Simulation summary

Ca3MgO4 (Cmmm, #65) | DFT-r2SCAN | heat capacity at 50 K and constant volume 12.8 J/(mol K) | heat capacity at 100 K and constant volume 62.4 J/(mol K) | heat capacity at 200 K and constant volume 134.4 J/(mol K) | heat capacity at 298 K and constant volume 164.8 J/(mol K) | heat capacity at 600 K and constant volume 189.6 J/(mol K) | heat capacity at 1000 K and constant volume 196.0 J/(mol K)
amorphous Ge0.46Te0.54O2 | r2SCAN+rVV10 (remark: a learned potential made the glass) | phonon entropy at room temperature 2.60 k_B per atom | E_ZPE 69.6 meV/atom
CaCo2Zn (R3m, #160) | DFT-r2SCAN | E above hull 110 meV/atom | cohesive energy of the solid 3.27 eV per atom | DOS at the Fermi level 0.47 per eV per atom | Sommerfeld parameter γ from the bare DOS at EF 4.44 mJ/(mol K²) | calculated density 5.16 g cm⁻³
ScVIr6 (P4/mmm, #123) | PBEsol+DMFT | Sommerfeld constant 15.288 mJ/(mol K²)
amorphous B45Al32P23 oxide | r2SCAN+rVV10 (remark: a learned potential made the glass) | phonon entropy at room temperature 1.64 k_B per atom | E_ZPE 113 meV/atom
CaYRh2As2 (P-3m1, #164) | DFT-r2SCAN | E above hull 83 meV/atom | cohesive energy of the solid 4.86 eV per atom | DOS at the Fermi level 0.87 per eV per atom | Sommerfeld parameter γ from the bare DOS at EF 12.24 mJ/(mol K²) | calculated density 6.57 g cm⁻³
Au5Sn with Pd on 10 of 20 Au sites and Ga on 2 of 4 Sn sites | DFT-r2SCAN | volumetric change from elements to compound -5.50 % | formation energy (E_form) -0.263 eV/atom | energy with respect to the most stable combination of other phases 0.081 eV/atom
SrPtAl9 (P63/mmc, #194) | DFT-r2SCAN | E above hull 18 meV/atom | cohesive energy of the solid 3.99 eV per atom | DOS at the Fermi level 0.26 per eV per atom | Sommerfeld parameter γ from the bare DOS at EF 6.7 mJ/(mol K²) | calculated density 4.23 g cm⁻³ | heat of formation with spin-orbit effects included -0.373 eV per atom
La2PI2 (P-3m1, #164) | r2SCAN+rVV10 | E above hull 0.0 meV/atom | cohesive energy of the solid 4.81 eV per atom | DOS at the Fermi level 0.35 per eV per atom | Sommerfeld parameter γ from the bare DOS at EF 4.20 mJ/(mol K²) | calculated density 5.29 g cm⁻³ | heat of formation with spin-orbit effects included -1.819 eV per atom
V2GaN (R-3m, #166) | PBEsol+DMFT | Sommerfeld constant 11.252 mJ/(mol K²)
CoAg2Al2 (Fmmm, #69) | PBEsol+DMFT | Sommerfeld constant 114.30 mJ/(mol K²)
La5Y3Sb8 (R-3m) | r2SCAN+rVV10 | E above hull 12 meV/atom | cohesive energy of the solid 5.00 eV per atom | DOS at the Fermi level 0.09 per eV per atom | Sommerfeld parameter γ from the bare DOS at EF 3.5 mJ/(mol K²) | calculated density 6.12 g cm⁻³ | heat of formation with spin-orbit effects included -1.469 eV per atom
HfTiGe (P4/nmm, #129), +2% biaxial strain in the (110) plane | PBEsol+DMFT | Sommerfeld constant 6.897 mJ/(mol K²)
KCdAu3(CN)6 (P312) | DFT-r2SCAN | phonon entropy at 50 K 97 J/(mol K) | phonon entropy at 100 K 206 J/(mol K) | phonon entropy at 200 K 372 J/(mol K) | phonon entropy at 298 K 495 J/(mol K) | phonon entropy at 600 K 740 J/(mol K) | phonon entropy at 1000 K 933 J/(mol K)
Lu3Al (Pm-3m, #221) | DFT-r2SCAN | lowest optical phonon frequency at Γ (imaginary shown as negative) 80.24 cm⁻¹ | coefficient of linear expansion at room temperature averaged over the three principal axes 12.70 ×10⁻⁶ K⁻¹ | Grüneisen parameter at room temperature 1.337 | isobaric heat capacity at room temperature 100.76 J/(mol K) | entropy (298.15 K) 176.72 J/(mol K)
Ag2SiTe3 (Cc, #9) | r2SCAN+rVV10 | phonon entropy at 50 K 63.6 J/(mol K) | phonon entropy at 100 K 128.4 J/(mol K) | phonon entropy at 200 K 214.8 J/(mol K) | phonon entropy at 298 K 270.0 J/(mol K) | phonon entropy at 600 K 372.0 J/(mol K) | phonon entropy at 1000 K 447.6 J/(mol K)
TiTe (P-6m2, #187) | DFT-PBEsol | entropy (298.15 K) 62.48 J/(mol K)
hexagonal YbCu5 (P6/mmm, #191) | DFT-r2SCAN | E above hull 0.0 meV/atom | cohesive energy of the solid 3.75 eV per atom | DOS at the Fermi level 0.64 per eV per atom | Sommerfeld parameter γ from the bare DOS at EF 9.00 mJ/(mol K²) | calculated density 9.39 g cm⁻³ | heat of formation with spin-orbit effects included -0.176 eV per atom; vs measured: YbCu5 (C15b (AuBe5 type), F-43m): Sommerfeld coefficient = 550.2 mJ/(mol K²)
amorphous Ge50Si50 oxide | r2SCAN+rVV10 (remark: a learned potential made the glass) | phonon entropy at room temperature 2.01 k_B per atom | E_ZPE 92.1 meV/atom
CaZn6Ga6 (Immm) | DFT-r2SCAN | E above hull 91 meV/atom | cohesive energy of the solid 2.24 eV per atom | DOS at the Fermi level 0.25 per eV per atom | Sommerfeld parameter γ from the bare DOS at EF 7.8 mJ/(mol K²) | calculated density 6.49 g cm⁻³
ZrNbC (R3m, #160) | DFT-PBEsol | lowest optical phonon frequency at Γ (imaginary shown as negative) 180.5 cm⁻¹ | coefficient of linear expansion at room temperature averaged over the three principal axes 4.720 ×10⁻⁶ K⁻¹ | Grüneisen parameter at room temperature 1.082 | isobaric heat capacity at room temperature 61.62 J/(mol K) | entropy (298.15 K) 67.35 J/(mol K)
TlCuSe (P4/nmm, #129) | r2SCAN+rVV10 | heat capacity at 50 K and constant volume 47.7 J/(mol K) | heat capacity at 100 K and constant volume 64.5 J/(mol K) | heat capacity at 200 K and constant volume 72.0 J/(mol K) | heat capacity at 298 K and constant volume 73.5 J/(mol K) | heat capacity at 600 K and constant volume 74.4 J/(mol K) | heat capacity at 1000 K and constant volume 74.7 J/(mol K)
L11 PtPd | PET-OMAD-S (machine-learned potential) | entropy (298.15 K) 74.62 J/(mol K)
FeSn2-based alloy with site fractions of 4/8 Ag on the Fe sublattice and 8/16 In on the Sn sublattice | DFT-r2SCAN | volumetric change from elements to compound -8.10 % | formation energy (E_form) 0.0245 eV/atom | energy with respect to the most stable combination of other phases 0.047 eV/atom